Sc3B5C (P-62m) by PET-MAD, by thermodynamic integration => melting point predicted by a universal machine-learning interatomic potential 2542 K, heat of fusion by a universal potential 483.3 kJ/mol, ΔV<sub>fus</sub>/V from a universal MLIP 22.7 %
Zr3Ti2Pt3 (P63/mcm) by PET-MAD, by thermodynamic integration => melting point predicted by a universal machine-learning interatomic potential 1456 K, heat of fusion by a universal potential 153.6 kJ/mol, ΔV<sub>fus</sub>/V from a universal MLIP 3.8 %
hexagonal Zr<sub>5</sub>Ga<sub>3</sub>Ge (P6<sub>3</sub>/mcm, no. 193) by PET-OMAD, by thermodynamic integration => melting point predicted by a universal machine-learning interatomic potential 1641 K, heat of fusion by a universal potential 154.8 kJ/mol, ΔV<sub>fus</sub>/V from a universal MLIP 2.5 %
hexagonal Hf<sub>5</sub>CuSn<sub>3</sub> (P6<sub>3</sub>/mcm, no. 193) by PET-MAD, by thermodynamic integration => melting point predicted by a universal machine-learning interatomic potential 1947 K, heat of fusion by a universal potential 283.5 kJ/mol, ΔV<sub>fus</sub>/V from a universal MLIP 7.0 %